Calculated properties

monoclinic indium tantalate, -0.5% isotropic strain within the (001) plane / PET-OMat-S (machine-learned potential) / energy relative to the unstrained cell: 0.514 meV/atom / mean in-plane stress, positive in tension: -1.318 GPa
BiGaO₃ (#8), +1% isotropic strain within the (001) plane / AM05 / energy relative to the unstrained cell: 1.520 meV/atom / mean in-plane stress, positive in tension: 2.062 GPa
MgY3N (Pm-3m), -1.5% biaxial strain in the (001) plane / r2SCAN / energy relative to the unstrained cell: 5.094 meV/atom / mean in-plane stress, positive in tension: -2.413 GPa
Co₅Ir (#123), -0.5% isotropic strain within the (001) plane / MACE-MPA-0 (machine-learned potential) / energy relative to the unstrained cell: 0.499 meV/atom / mean in-plane stress, positive in tension: -1.406 GPa
Ti₂W (#139), -3% isotropic strain within the (001) plane / SevenNet-0 (machine-learned potential) / energy relative to the unstrained cell: 16.65 meV/atom / mean in-plane stress, positive in tension: -5.476 GPa
NaRb₂TlF₆ (#148), -2.25% isotropic strain within the (0001) plane / TM / energy relative to the unstrained cell: 4.326 meV/atom / mean in-plane stress, positive in tension: -1.524 GPa
AuCuAl₂Se₄ (#82), +1.12% [100]/[001] shear strain / PBEsol / energy relative to the unstrained cell: 0.220 meV/atom / shear stress: 0.272 GPa
rock-salt zirconium mononitride (#225), uniaxial [111] strain of -1.5% / PET-OMAD-S (machine-learned potential) / energy relative to the unstrained cell: 2.217 meV/atom / uniaxial stress, positive in tension: -3.932 GPa
CoCu₁₁ (#12), +3% isotropic strain within the (010) plane / PBEsol (remark: doubtful) / energy relative to the unstrained cell: 17.18 meV/atom
Co₇Ni₅ (#25), uniaxial ε_[001] = +3%, ε_⊥ = 0 / EAM (force field) / energy relative to the unstrained cell: 6.796 meV/atom / uniaxial stress, positive in tension: 6.300 GPa
NaYCo₄O₈ (#216), -3% isotropic strain within the (001) plane / PBEsol / energy relative to the unstrained cell: 5.145 meV/atom / mean in-plane stress, positive in tension: -2.596 GPa
Sc₄PSe₃ (#221), +1% isotropic strain within the (111) plane / LDA / energy relative to the unstrained cell: 1.830 meV/atom / mean in-plane stress, positive in tension: 1.545 GPa